{"compound": "Cu1 S1", "space_group": "No. 12", "method": "r²SCAN", "shortest distance between copper and a neighbouring atom [Å]": 2.243}